With r²SCAN, we obtain for monoclinic PdAu6Zn2 [C2/m] a real dielectric function ε_1(633 nm) of -15 and an imaginary part of the dielectric constant at a wavelength of 633 nm of 9.2. Calculations on BaLaAu3 [Cmcm] with r²SCAN yield a real dielectric function ε_1(633 nm) of -2.2 and an imaginary part of the dielectric constant at a wavelength of 633 nm of 11. Calculations on cubic Zr2IrCu [Fm-3m] with r²SCAN yield a real dielectric function ε_1(633 nm) of -5.4 and an imaginary part of the dielectric constant at a wavelength of 633 nm of 9.5. Calculations on orthorhombic YZnAl4 [Cmcm] with r²SCAN yield a real dielectric function ε_1(633 nm) of -7.8 and an imaginary part of the dielectric constant at a wavelength of 633 nm of 29. Calculations on orthorhombic Rh5IrAl6 [Cmmm] with r²SCAN yield a real dielectric function ε_1(633 nm) of 0.99 and an imaginary part of the dielectric constant at a wavelength of 633 nm of 14. Calculations on orthorhombic Pt2Cu2Au [Cmmm] with r²SCAN yield a real dielectric function ε_1(633 nm) of -14 and an imaginary part of the dielectric constant at a wavelength of 633 nm of 18. With r2SCAN+rVV10, we obtain for monoclinic Ni2PtTe6 [C2/m] a real dielectric function ε_1(633 nm) of -11 and an imaginary part of the dielectric constant at a wavelength of 633 nm of 25. With r²SCAN, we obtain for orthorhombic La3Rh3Ga8 [Immm] a real dielectric function ε_1(633 nm) of 1.9 and an imaginary part of the dielectric constant at a wavelength of 633 nm of 26.